| crystal | symmetry | system | method | remark | result |
|---|---|---|---|---|---|
| zinc-blende gallium monoarsenide | - | Mn in an interstitial position (Mn(i)) | r2SCAN with HSE06 band edges | further charges may be stable | number of unpaired electrons (q = +2) 5; number of unpaired electrons (q = +1) 4 |
| Bi3SbS3Te3 | Pm, monoclinic | -1.6% uniaxial deformation along [010] | r2SCAN+D3(BJ) | - | softest optical mode frequency at q = 0 (negative if unstable) -31.12 cm-1 |
| Ga6MnY2 | Fm-3m, cubic | - | DFT-r2SCAN | - | shear elastic modulus 44.4 GPa; Young's modulus 113 GPa; Poisson's coefficient ν 0.27; mass density 6.52 g/cm³; bulk modulus of elasticity 83.0 GPa; universal elastic anisotropy (AU) 1.0 |
| Be2F3I | Cm, monoclinic | - | HSE06+BSE | - | Eb (lowest direct exciton) 1.773 eV; excitation energy of the lowest-lying bright excitonic state 4.634 eV; real part of the complex refractive index at 589 nm with excitonic effects 1.637 |
| InYBa3S6 | R-3c, rhombohedral | - | r2SCAN and r2SCAN+rVV10 | - | total (electronic + ionic) dielectric constant 15 |
| V2HfMg2O6 | Pnma, orthorhombic | - | r2SCAN+U | - | mass density 5.98 g/cm³ |
| ZrTeSe4 | P2/m, monoclinic | - | r2SCAN+rVV10 | - | bulk modulus of elasticity 26.2 GPa |
| Al3CuP2Se2 | P-4m2, tetragonal | electron carriers | r2SCAN with spin–orbit coupling | The undoped crystal's own electrons and holes change the coefficient by 10 μV/K or more up to 10¹⁸ per cm³ at 900 K, and the second set's often at heavier doping and lower temperature too. Those values hang on the gap, and on giving electrons and holes the same relaxation time. r2SCAN usually makes a gap too narrow. HSE06 gives these bands a gap of 1.87 eV | maximum power factor divided by relaxation time at 300 K 7.3 ×10¹⁰ W/(m K² s); maximum power factor divided by relaxation time at 600 K 21 ×10¹⁰ W/(m K² s); maximum power factor divided by relaxation time at 900 K 37 ×10¹⁰ W/(m K² s) |
| PuO8I2 | P2_1/c, monoclinic | - | r2SCAN+rVV10 | - | magnitude of the spin contribution to the plutonium magnetic moment in the presence of SOC 1.55 Bohr magnetons; total spin magnetization with SOC 1.90 μB per formula unit |
| Ga3CaBa3 | P6_3/mmc, hexagonal | - | DFT-r2SCAN | - | mean Bader basin volume V_Bader of Ba 32.6 Å^3; mean Bader basin volume V_Bader of Ca 21.6 Å^3; mean Bader basin volume V_Bader of Ga 39.2 Å^3 |
| MnEuSrO4 | I4mm, tetragonal | - | r2SCAN+U | - | plasma frequency ωp 2.54 eV; rms electron group velocity at EF 1.73 ×10⁵ m/s; λ × ρ0 43.2 ×10⁻¹⁶ Ω m²; minimum unscreened plasma frequency 0.25 eV; Drude plasma energy (maximum over directions) 3.11 eV; best-axis ρλ 29.1 ×10⁻¹⁶ Ω m² |
| C32H34B2N4O4 | P-1 | - | r2SCAN+rVV10 | - | average Bader charge of C 0.08 e; average Bader charge of H 0.11 e; average Bader charge of B 2.30 e; average Bader charge of O -1.44 e; average Bader charge of N -1.26 e |